Simulation summary

CuAlBr4 (P-42c), Al on Cu's site by r2SCAN+rVV10 with HSE06 band edges (remark: further charges may be stable) => transition level above valence band (+2/0) 1.62 eV, transition level below conduction band (+2/0) 2.36 eV
K₂TiO₃ (Cmcm), F-on-O substitution, 8e Wyckoff site, (x, y, z) = (0.37, 0, 0) by r2SCAN with HSE06 band edges => transition level above valence band (+1/0) 4.26 eV, transition level below conduction band (+1/0) 0.93 eV
Zn₃GaAlSe₆ (R3), Ga monovacancy by DFT-HSE06 => transition level above valence band (-2/-3) 1.52 eV, transition level below conduction band (-2/-3) 1.06 eV
Ag₂Al₂Te₃S (C2), F-on-S substitution by r2SCAN+rVV10 with HSE06 band edges => transition level above valence band (+1/-1) 1.05 eV, transition level below conduction band (+1/-1) 1.10 eV
a-In₀.₁₄₂₉Ga₀.₁₄₂₉Zn₀.₁₄₂₉O₀.₅₇₁₄, Tl-on-In substitution, site-averaged by DFT-r2SCAN (remark: the same calculation in HSE06 failed its lab check; a learned potential made the glass) => transition level above valence band (+1/0) -0.07 eV, transition level above valence band (0/-1) 2.00 eV, transition level above valence band (-1/-2) 1.67 eV, transition level above valence band (0/-2) 1.84 eV
inverse spinel Mg₂SnO₄ (Imma), N-on-O substitution, Wyckoff position 8i (0.23, 0.25, 0.0) by r2SCAN with HSE06 band edges => transition level above valence band (+1/0) 0.93 eV, transition level below conduction band (+1/0) 3.55 eV, transition level above valence band (0/-1) 2.47 eV, transition level below conduction band (0/-1) 2.00 eV
delafossite CuRhO₂, F-on-O substitution by DFT-HSE06 (remark: further charges may be stable) => transition level above valence band (+1/0) 1.48 eV, transition level below conduction band (+1/0) 0.77 eV, transition level above valence band (0/-1) 1.75 eV, transition level below conduction band (0/-1) 0.50 eV
monoclinic HfO2 (P21/c), S on O's site next to a vacancy of O by DFT-HSE06 (remark: a level of S_O–v_O may be missing) => transition level above valence band (+4/+2) 1.59 eV, transition level below conduction band (+4/+2) 4.10 eV, transition level above valence band (+2/+1) 4.29 eV, transition level below conduction band (+2/+1) 1.40 eV, transition level above valence band (+1/0) 4.43 eV, transition level below conduction band (+1/0) 1.26 eV
ordered Hf₀.₅Zr₀.₅O₂ (Pc), F-on-O substitution, chemically ordered alloy by DFT-HSE06 => transition level above valence band (+1/0) 5.26 eV, transition level below conduction band (+1/0) 0.33 eV, transition level above valence band (0/-1) 5.32 eV, transition level below conduction band (0/-1) 0.26 eV
Rb₂AgNbS₄ (Fddd), Rb monovacancy by r2SCAN+rVV10 with HSE06 band edges (remark: further charges may be stable) => transition level above valence band (0/-1) 0.69 eV, transition level below conduction band (0/-1) 2.44 eV
ordered Ge₀.₃₁₂₅Si₀.₆₈₇₅ (P1), Si monovacancy, 1a position with (x, y, z) = (1.0, 0.5, 0.5) by DFT-HSE06 => transition level above valence band (+1/0) 0.17 eV, transition level below conduction band (+1/0) 0.91 eV
LaSb₅O₁₂ (R-3m), C-on-O substitution, Wyckoff position 18h (0.12, 0.88, 0.13) by r2SCAN with HSE06 band edges => transition level above valence band (+4/+2) 1.60 eV, transition level below conduction band (+4/+2) 3.10 eV, transition level above valence band (+2/+1) 2.23 eV, transition level below conduction band (+2/+1) 2.47 eV, transition level above valence band (-1/-2) 3.57 eV, transition level below conduction band (-1/-2) 1.13 eV
a-Si₀.₃₆₃₆N₀.₁₈₁₈O₀.₄₅₄₅, H-on-N substitution, site-averaged by DFT-HSE06 (remark: this method failed its lab check in oxides; a learned potential made the glass; HSE06 spreads holes too much in silica; the carrier often lies away from the defect) => transition level above valence band (0/-1) 4.37 eV, transition level below conduction band (0/-1) 1.09 eV
2H-MoS2 (P63/mmc), Gd on Mo's site by DFT-HSE06 (remark: further charges may be stable; 4f levels left out) => transition level above valence band (0/-1) 0.10 eV, transition level below conduction band (0/-1) 1.35 eV
beta-Ga₂O₃, Ga monovacancy neighboring an Al-on-Ga substitution by DFT-r2SCAN (remark: Al_Ga–v_Ga(+1) can rearrange into a lower defect; Al_Ga–v_Ga can rearrange into a lower defect) => transition level above valence band (+1/0) 0.06 eV
bixbyite In₂O₃ (Ia-3), native O interstitial by DD-RSH-CAM => transition level above valence band (+2/+1) 1.40 eV, transition level below conduction band (+2/+1) 2.30 eV, transition level above valence band (+1/0) 1.87 eV, transition level below conduction band (+1/0) 1.82 eV, transition level above valence band (0/-2) 3.38 eV, transition level below conduction band (0/-2) 0.31 eV